DFT results

| crystal | space group | theory | volume-normalized absorption cross section of a small nanosphere in water (400–700 nm) [μm²/μm³] | volume-normalized absorption cross section of a small nanosphere in water (700–1350 nm) [μm²/μm³] |
|---|---|---|---|---|
| YMgRh2 | P4/mmm | r2SCAN meta-GGA | 20 | 5.7 |